{"compound": "hexagonal Sn₂InAu₂", "space_group": "P6₃/mmc, hexagonal", "method": "PET-OMAD-S (machine-learned potential)", "volume of the unit cell (10 atoms) [Å³]": 233.3, "volume per atom [Å³]": 23.33}
{"compound": "tetragonal ordered Hf₀.₇₅Zr₀.₂₅O₂", "space_group": "P4̄2m, tetragonal", "method": "SevenNet-0+D3(BJ) (machine-learned potential)", "unit cell volume (12 atoms) [Å³]": 133.6, "volume per atom [Å³]": 11.13}